Calculated properties

When ScZn4Al in C2/m is calculated with r²SCAN, the elastic constant (C11) is 184 GPa, the elastic constant (C12) is 48.1 GPa, the elastic constant (C13) is 46.8 GPa, the elastic constant (C22) is 188 GPa, the elastic constant (C23) is 43.7 GPa and the elastic constant (C33) is 153 GPa.

We ran WC on AlBiO3 in C2/m and found that its formation energy is -2.21 eV/atom.

When NiZrSnS3 in P2_1/m is calculated with r2SCAN+rVV10, the layer electron affinity is 4.19 eV, the layer thickness between outermost nuclei is 4.78 Å, the layer spacing in the crystal is 6.62 Å and the shortest contact between layers is 3.38 Å.

We ran r²SCAN on Cu3Ag3Zn2 in Pm and found that its interband ε2 (0.5 eV) is 47, its interband ε2 (0.75 eV) is 21, its interband ε2 (1 eV) is 34, its interband ε2 (1.25 eV) is 19, its interband ε2 (1.5 eV) is 12 and its interband ε2 (2 eV) is 5.0.

We ran PET-OMAD-S (machine-learned potential) on Sr3AuIn3Ge2 in P-62m and found that its formation energy is -0.59 eV/atom.

We ran r²SCAN on RbLi2YCl6 in R-3 (+1.8% [0001]/[1-100] shear strain) and found that its energy relative to the unstrained cell is 0.164 meV/atom and its shear stress is 0.100 GPa.

We ran r²SCAN on SmPd2Al3 in P6/mmm and found that its electron phonon coupling lambda is 0.42, its three lowest branches share of lambda is 29 %, its superconducting temperature without 4f moments is 0.43 K, its superconducting temperature anisotropic without 4f moments is 0.68 K, its superconducting temperature by McMillan's formula without 4f moments is 0.49 K and its superconducting temperature by Allen and Dynes formula without 4f moments is 0.50 K.

We ran GGA-PBEsol on Cs3RbCu2P2 in Pm and found that its lowest optical phonon at the zone centre (negative if imaginary) is 37.94 cm⁻¹.